DFT results

We ran HSE on Sn-site Si in amorphous SnO2 (mean of the individual site values) (remark: this method failed its lab check; a learned potential made the glass; only 2 of 6 sites gave a value) and found that its charge-state transition level (0/−2) referenced to the VBM is 3.02 eV and its charge-state transition level (0/−2) under the CBM is -0.73 eV.
When Ag-site Sr in tetragonal AgCuHgSiSe4 in No. 82 is calculated with HSE (remark: further charges may be stable), the charge-state transition level (+1/0) referenced to the VBM is 0.85 eV and the charge-state transition level (+1/0) under the CBM is 0.00 eV.